Calculated properties

| compound | symmetry | theory | result |
|---|---|---|---|
| Zr3FeIr2 | Cmmm | DFT-r2SCAN | average atomic basin volume of zirconium from Bader analysis 13.3 Å³; average atomic basin volume of iron from Bader analysis 17.3 Å³; average atomic basin volume of iridium from Bader analysis 23.7 Å³ |
| HfIr3Zn2 | Cmmm | DFT-r2SCAN | average atomic basin volume of hafnium from Bader analysis 11.2 Å³; average atomic basin volume of iridium from Bader analysis 19.0 Å³; average atomic basin volume of zinc from Bader analysis 10.1 Å³ |
| ScRhIrAl | F-43m | DFT-r2SCAN | average atomic basin volume of scandium from Bader analysis 8.9 Å³; average atomic basin volume of rhodium from Bader analysis 19.9 Å³; average atomic basin volume of iridium from Bader analysis 24.5 Å³; average atomic basin volume of aluminum from Bader analysis 6.1 Å³ |
| Cr2IrMnO8 | Cmmm | r2SCAN+U | average atomic basin volume of manganese from Bader analysis 6.7 Å³; average atomic basin volume of chromium from Bader analysis 7.1 Å³; average atomic basin volume of iridium from Bader analysis 11.2 Å³; average atomic basin volume of oxygen from Bader analysis 10.7 Å³ |
| CsK(ClO4)2 | R-3m | DFT-r2SCAN | average atomic basin volume of cesium from Bader analysis 36.1 Å³; average atomic basin volume of potassium from Bader analysis 19.3 Å³; average atomic basin volume of chlorine from Bader analysis 5.4 Å³; average atomic basin volume of oxygen from Bader analysis 17.1 Å³ |
| Sr4SeS3 | C2/m | r2SCAN+rVV10 | average atomic basin volume of strontium from Bader analysis 19.0 Å³; average atomic basin volume of selenium from Bader analysis 39.5 Å³; average atomic basin volume of sulfur from Bader analysis 36.1 Å³ |
| ZnNiSnO(PO4)2 | Pnma | r2SCAN+U | average atomic basin volume of zinc from Bader analysis 11.6 Å³; average atomic basin volume of nickel from Bader analysis 9.2 Å³; average atomic basin volume of tin from Bader analysis 9.9 Å³; average atomic basin volume of phosphorus from Bader analysis 2.8 Å³; average atomic basin volume of oxygen from Bader analysis 15.1 Å³ |
| CaFe4Si4Zr | P4/mmm | DFT-r2SCAN | average atomic basin volume of calcium from Bader analysis 12.1 Å³; average atomic basin volume of zirconium from Bader analysis 14.3 Å³; average atomic basin volume of iron from Bader analysis 13.0 Å³; average atomic basin volume of silicon from Bader analysis 17.9 Å³ |
| Fe3Ir6Rh2 | P-1 | DFT-r2SCAN | average atomic basin volume of iron from Bader analysis 9.6 Å³; average atomic basin volume of rhodium from Bader analysis 13.8 Å³; average atomic basin volume of iridium from Bader analysis 15.6 Å³ |
| Br5In2NaPb | Cmc21 | r2SCAN+rVV10 | average atomic basin volume of sodium from Bader analysis 9.9 Å³; average atomic basin volume of lead from Bader analysis 26.1 Å³; average atomic basin volume of indium from Bader analysis 31.5 Å³; average atomic basin volume of bromine from Bader analysis 38.5 Å³ |
| Hf3Nb8Zr | R3m | DFT-r2SCAN | average atomic basin volume of hafnium from Bader analysis 17.7 Å³; average atomic basin volume of zirconium from Bader analysis 17.0 Å³; average atomic basin volume of niobium from Bader analysis 21.1 Å³ |
| CaN6Y5 | C2/m | DFT-r2SCAN | average atomic basin volume of calcium from Bader analysis 11.8 Å³; average atomic basin volume of yttrium from Bader analysis 13.1 Å³; average atomic basin volume of nitrogen from Bader analysis 16.6 Å³ |
| Ge2Li6O7 | P21/c | DFT-r2SCAN | average atomic basin volume of lithium from Bader analysis 3.0 Å³; average atomic basin volume of germanium from Bader analysis 8.0 Å³; average atomic basin volume of oxygen from Bader analysis 16.6 Å³ |
| BrI2LaNPu | C2/m | r2SCAN+rVV10 | average atomic basin volume of lanthanum from Bader analysis 21.8 Å³; average atomic basin volume of plutonium from Bader analysis 21.6 Å³; average atomic basin volume of nitrogen from Bader analysis 17.3 Å³; average atomic basin volume of iodine from Bader analysis 44.6 Å³; average atomic basin volume of bromine from Bader analysis 33.5 Å³ |
| LiO7P2Rh | P21 | DFT-r2SCAN | average atomic basin volume of lithium from Bader analysis 3.5 Å³; average atomic basin volume of rhodium from Bader analysis 11.9 Å³; average atomic basin volume of phosphorus from Bader analysis 2.8 Å³; average atomic basin volume of oxygen from Bader analysis 15.2 Å³ |
| Bi5La3Mn | P63/mcm | r2SCAN+rVV10 | average atomic basin volume of lanthanum from Bader analysis 24.1 Å³; average atomic basin volume of manganese from Bader analysis 15.2 Å³; average atomic basin volume of bismuth from Bader analysis 36.1 Å³ |
| Ba7Nb4O21Ta2 | R-3m | DFT-r2SCAN | average atomic basin volume of barium from Bader analysis 21.6 Å³; average atomic basin volume of tantalum from Bader analysis 9.2 Å³; average atomic basin volume of niobium from Bader analysis 9.7 Å³; average atomic basin volume of oxygen from Bader analysis 13.1 Å³ |
| Nb2Ta | I4/mmm | DFT-r2SCAN | average atomic basin volume of tantalum from Bader analysis 19.0 Å³; average atomic basin volume of niobium from Bader analysis 17.5 Å³ |
| AlCrIrV | F-43m | DFT-r2SCAN | average atomic basin volume of vanadium from Bader analysis 9.7 Å³; average atomic basin volume of chromium from Bader analysis 12.4 Å³; average atomic basin volume of iridium from Bader analysis 25.9 Å³; average atomic basin volume of aluminum from Bader analysis 5.6 Å³ |
| IrLi2Mg | P-43m | DFT-r2SCAN | average atomic basin volume of lithium from Bader analysis 3.4 Å³; average atomic basin volume of magnesium from Bader analysis 6.4 Å³; average atomic basin volume of iridium from Bader analysis 44.9 Å³ |
| Sr2CeThP4 | P2/m | r2SCAN+rVV10 | average atomic basin volume of strontium from Bader analysis 19.4 Å³; average atomic basin volume of cerium from Bader analysis 20.1 Å³; average atomic basin volume of thorium from Bader analysis 22.4 Å³; average atomic basin volume of phosphorus from Bader analysis 33.6 Å³ |
| B-O5Ta2 | - | DFT-r2SCAN | average atomic basin volume of tantalum from Bader analysis 9.2 Å³; average atomic basin volume of oxygen from Bader analysis 13.1 Å³ |
| AlMo2V | Ama2 | DFT-r2SCAN | average atomic basin volume of vanadium from Bader analysis 11.4 Å³; average atomic basin volume of molybdenum from Bader analysis 18.6 Å³; average atomic basin volume of aluminum from Bader analysis 9.9 Å³ |
| MnNa3S6Y2 | C2/m | DFT-r2SCAN | average atomic basin volume of sodium from Bader analysis 9.3 Å³; average atomic basin volume of yttrium from Bader analysis 14.2 Å³; average atomic basin volume of manganese from Bader analysis 10.8 Å³; average atomic basin volume of sulfur from Bader analysis 31.6 Å³ |